Simulation summary

Task: estimate the DFT-r2SCAN result for the dilute limit of Mn doping in MnY20Si11 (Amm2, #38).
Answer: heat of solution of the dopant 0.54 eV, heat of solution of the dopant at saturation 0.67 eV, change of volume by one atom of the dopant 3.6 Å³ and binding energy of the dopant with a vacancy 0.01 eV

Q: What does DFT-r2SCAN give for the dilute limit of Al doping in AlPt11Ge24 (P2/m, #10) (remark: with the Al on Ge)?
A: The heat of solution of the dopant is -0.24 eV, the heat of solution of the dopant at saturation is 0.96 eV, the change of volume by one atom of the dopant is 0.8 Å³ and the binding energy of the dopant with a vacancy is 0.35 eV.